DFT results

1. SrNbO3(100) deposited on Pt5Se4(001): r2SCAN+rVV10 separation work 1.70 J/m^2, shortest interfacial contact distance 2.53 Å, junction contact potential -3.07 eV
2. ZrV2O6 (Cm): hybrid DFT (HSE06) theoretical band gap E_g 2.74 eV
3. orthorhombic Ba6Au5Sb (Immm, orthorhombic): DFT (r2SCAN) Ba 5p PDOS per atom integrated over occupied states 6.0, barium 5p band centre (filled states only, Fermi level at zero) -14.32 eV, Au 5d PDOS per atom integrated over occupied states 9.9, gold 5d band centre (filled states only, Fermi level at zero) -4.45 eV, Sb 5s PDOS per atom integrated over occupied states 1.8, antimony 5s band centre (filled states only, Fermi level at zero) -8.75 eV
4. orthorhombic Y2Zn3Sn (Pmm2, orthorhombic): DFT (r2SCAN) average net Bader charge per Y atom 1.60 e, average net Bader charge per Zn atom -0.70 e, average net Bader charge per Sn atom -1.09 e
5. tetragonal KPa2O5F (P4/mmm, tetragonal): r2SCAN shifted to the HSE06 gap direct absorption onset at α = 1 μm⁻¹ 5.45 eV, theoretical excess of the optical onset over the energy gap 0.40 eV, direct absorption onset at α = 10 μm⁻¹ 5.66 eV, direct absorption coefficient at 589 nm 0.00 per μm, limiting efficiency of a 0.5-micrometre-thick solar cell based on the direct absorption spectrum 0.0 %
6. orthorhombic TiPd8Sb2 (Immm, orthorhombic): DFT (r2SCAN) mean imaginary part of the interband dielectric function from 800 to 2500 nm 44
7. orthorhombic Ca2MgBi2 (Ibam, orthorhombic): r2SCAN shifted to the HSE06 gap + spin-orbit coupling zero-frequency electronic refractive index 3.32, electronic contribution to the dielectric constant 11.0, optical constant n at 589 nm 4.22, birefringence in the long-wavelength limit 0.103, birefringence at a wavelength of 589 nm 0.389, direct absorption onset at α = 1 μm⁻¹ 1.18 eV
8. Ca2Al2S2Se3 (P-3m1): AK13 electron effective mass m* 0.34 m0
9. Fm-3m Na2Te(111) on P63/mmc BN(0001): r2SCAN+rVV10 with HSE06 band edges valence-band edge of Na2Te above that of BN 2.62 eV, conduction-band edge of Na2Te above that of BN -0.178 eV
10. aluminum nitride, C(N)-Sc(Al) pair: DFT (r2SCAN) energy of the lowest-lying structure found with net charge -1 and pair distance 3.08 Å, referenced to the closest pair -0.52 eV, energy of the lowest-lying structure found with net charge -1 and pair distance 3.64 Å, referenced to the closest pair -0.15 eV, energy of the lowest-lying structure found with net charge -1 and pair distance 4.37 Å, referenced to the closest pair -0.04 eV
11. rhombohedral Sn2Si7C (R3m, rhombohedral), V(Sn)[0] (next to 3 C and 1 Si), 40-atom supercell, referenced to the pure elements: r2SCAN+rVV10+SOC (remark: doubtful: it includes the strain energy of another functional's geometry) formation enthalpy 4.07 eV
12. gamma-titanium aluminide (P4/mmm, tetragonal): B3LYP spin moment of titanium 0.98 μB